Calculated properties

* PtMgAs (F-43m): PBEsol net spin moment 0.00 Bohr magnetons per atom
* Mg3P2 (Pn-3m), (111)-oriented surface, thickness t = 3.5 Å: r2SCAN surface electron affinity (EA) 2.62 eV
* HfNb2VC4 (R3m): r2SCAN enthalpy of formation -0.74 eV/atom
* ZnGe2P2 (P1): r2SCAN mean atomic volume 20.5 Å³ per atom
* ZnSr2N2 (I4/mmm), +1.5% equibiaxial strain in (001): TASK (remark: doubtful) harmonic average of the effective mass of holes over crystal directions 0.893 m_0
* BeCO3 (I41/acd): r2SCAN crystallographic density Dx 2.23 g cm⁻³, energy relative to competing phases 9 meV/atom, energy of cohesion 6.04 eV/atom
* Pt5MnAs (P4/mmm): r2SCAN enthalpy of formation -0.43 eV/atom
* Cu2MgPr (P6_3/mmc): r2SCAN enthalpy of formation -0.15 eV/atom
* NbO2F (Cc): r²SCAN+rVV10 (remark: without LO-TO splitting) highest Γ-point phonon frequency 988 cm-1
* AlGa2P3 (I-4m2): PBEsol bulk modulus B0 85 GPa
* W3Nb (Pm-3m): PET-MAD-S 1.6 (machine-learned potential) mean atomic volume 16.7 Å³ per atom
* SbNS2F6 (C2/m): r²SCAN+D4 net spin moment 0.00 Bohr magnetons per atom